DFT results

PBEsol gives La$_{2}$Cu$_{2}$AlGa$_{5}$ in #38 a cell volume of 373.6 Å³, a number of formula units Z of 2 and a volume per atom of 18.68 Å³.
r2SCAN+D3(BJ)-ATM predicts that La$_{4}$Y$_{2}$O$_{9}$ in #164 has a cell volume (15 atoms) of 230.4 Å³.
HSE06 predicts that Ba$_{10}$V$_{6}$O$_{25}$ in #174 has a unit-cell volume (41 atoms) of 752.8 Å³.
r2SCAN predicts that In$_{3}$Ga$_{2}$As$_{3}$Sb$_{2}$ in #119 has a unit cell volume of 573.5 Å³ and a number of formula units Z of 2.
r2SCAN predicts that CuGaI$_{4}$ in #5 has a unit cell volume (12 atoms) of 454.2 Å³ and a volume per atom of 37.85 Å³.
r2SCAN gives Rb$_{2}$NbVO$_{6}$ in #11 a volume of the conventional unit cell (Z = 2) of 339.8 Å³.
PBEsol gives Ru$_{3}$CoNi$_{4}$ in #10 a volume of the unit cell of 92.72 Å³ and a number of formula units Z of 1.
r2SCAN predicts that Mg$_{3}$TiNi$_{4}$ in #123 has a unit cell volume (Z = 1) of 110.1 Å³ and a volume per atom of 13.76 Å³.
vdW-DF3-opt2 predicts that Rb$_{4}$PtAs$_{2}$ in #166 has a unit cell volume (hexagonal axes) of 820.0 Å³, a number of atoms in the cell of 21 and a volume per atom of 39.05 Å³.
r2SCAN gives Rh$_{3}$Te$_{4}$ in #12 a unit cell volume (Z = 2) of 310.9 Å³.
r2SCAN predicts that Pd5Zn in P4/mmm has a volume of the conventional unit cell (Z = 1) of 87.95 Å³ and a volume per atom of 14.66 Å³.
vdW-DF-cx predicts that Ga$_{4}$TeSe$_{2}$S in #156 has a unit cell volume of 200.0 Å³ and a number of formula units Z of 1.
HSE06 predicts that CaB$_{3}$C$_{2}$N in #5 has a cell volume V of 159.6 Å³, a number of formula units Z of 2 and a volume per atom of 11.40 Å³.
r2SCAN+U gives Ca$_{2}$NiVO$_{6}$ in #11 a unit cell volume of 211.2 Å³ and a number of atoms in the cell of 20.
r2SCAN+rVV10 predicts that ScInO3 in R-3 has a cell volume V (hexagonal axes, 30 atoms) of 363.5 Å³.
PBE gives Pt$_{2}$PdNiGe$_{4}$ in #6 a volume of the conventional unit cell of 130.1 Å³ and a number of formula units Z of 1.